Calculated properties

We ran r2SCAN with HSE06 band edges on Al at the Ge position in orthorhombic MgGeN2 in Pna2_1, #33 (growth conditions most conducive to defect formation) (remark: further charges may be stable) and found that its E_f(q = 0, E_F = E_VBM) is 1.74 eV and its E_f(q = -1, E_F = E_VBM) is 2.67 eV.
We ran r2SCAN with HSE06 band edges on Al at the Si position in Ag2SiSe3 in P2_1/c, #14 (growth conditions most conducive to defect formation) and found that its E_f(q = 0, E_F = E_VBM) is 0.84 eV and its E_f(q = -1, E_F = E_VBM) is 0.97 eV.
We ran r2SCAN with HSE06 band edges on a Cu-on-In antisite in InCuSeS in Cc, #9 (growth conditions most conducive to defect formation) and found that its E_f(q = 0, E_F = E_VBM) is 1.52 eV, its E_f(q = -1, E_F = E_VBM) is 1.57 eV and its E_f(q = -2, E_F = E_VBM) is 2.03 eV.
When In vacancy in In2AlN3 in Cmc21 (in equilibrium with the phases into which the crystal would decompose) is calculated with r2SCAN with HSE06 band edges (remark: further charges may be stable), the E_f(q = +3, E_F = E_VBM) is 3.48 eV, the E_f(q = +2, E_F = E_VBM) is 4.40 eV, the E_f(q = +1, E_F = E_VBM) is 5.29 eV, the E_f(q = 0, E_F = E_VBM) is 6.16 eV, the E_f(q = -1, E_F = E_VBM) is 7.69 eV and the E_f(q = -2, E_F = E_VBM) is 9.51 eV.
When As at the Se position in TbLiSe2 in R-3m, #166 (growth conditions most conducive to defect formation) is calculated with r2SCAN with HSE06 band edges, the E_f(q = +3, E_F = E_VBM) is 0.71 eV, the E_f(q = +2, E_F = E_VBM) is 1.30 eV, the E_f(q = +1, E_F = E_VBM) is 1.13 eV, the E_f(q = 0, E_F = E_VBM) is 1.35 eV and the E_f(q = -1, E_F = E_VBM) is 2.19 eV.
When an interstitial H atom in tetragonal perovskite TiBaO3 (growth conditions most conducive to defect formation) is calculated with r2SCAN with HSE06 band edges (remark: By its imaginary polar vibration the perfect crystal would distort at 0 K, and these numbers are for the undistorted form), the E_f(q = +1, E_F = E_VBM) is -1.27 eV and the E_f(q = 0, E_F = E_VBM) is 2.04 eV.
When Li at the Zn position in ZnSiAsP in Cc, #9 (growth conditions most conducive to defect formation) is calculated with r2SCAN with HSE06 band edges, the E_f(q = 0, E_F = E_VBM) is 1.20 eV and the E_f(q = -1, E_F = E_VBM) is 1.23 eV.
We ran r2SCAN with HSE06 band edges on interstitial H in Tb3WO6(BO3) in P63 (in the growth that favours it most) and found that its E_f(q = +1, E_F = E_VBM) is -2.23 eV, its E_f(q = 0, E_F = E_VBM) is 1.41 eV and its E_f(q = -1, E_F = E_VBM) is 5.76 eV.
When C at the Bi position in BiAlNi2Ti2 in I-42d, #122 (growth conditions most conducive to defect formation) is calculated with r2SCAN with HSE06 band edges (remark: further charges may be stable), the E_f(q = 0, E_F = E_VBM) is 5.78 eV and the E_f(q = -1, E_F = E_VBM) is 6.00 eV.
We ran r2SCAN with HSE06 band edges on a vacant Pd site in PdLi2O2 in Immm, #71 (growth conditions most conducive to defect formation) (remark: further charges may be stable) and found that its E_f(q = +1, E_F = E_VBM) is 3.10 eV, its E_f(q = 0, E_F = E_VBM) is 2.17 eV, its E_f(q = -1, E_F = E_VBM) is 3.09 eV and its E_f(q = -2, E_F = E_VBM) is 5.01 eV.
When Fe at the Ga position in wurtzite GaN (growth conditions most conducive to defect formation) is calculated with r2SCAN with HSE06 band edges, the E_f(q = +3, E_F = E_VBM) is 0.94 eV, the E_f(q = +2, E_F = E_VBM) is 0.75 eV, the E_f(q = +1, E_F = E_VBM) is 0.90 eV, the E_f(q = 0, E_F = E_VBM) is 1.43 eV and the E_f(q = -1, E_F = E_VBM) is 4.46 eV.
We ran r2SCAN+rVV10 with HSE06 band edges on a vacant Mg site in Cd7MgTe8 in F-43m, #216 (growth conditions most conducive to defect formation) (remark: further charges may be stable) and found that its E_f(q = +1, E_F = E_VBM) is 2.73 eV, its E_f(q = 0, E_F = E_VBM) is 2.07 eV, its E_f(q = -1, E_F = E_VBM) is 2.24 eV and its E_f(q = -2, E_F = E_VBM) is 2.94 eV.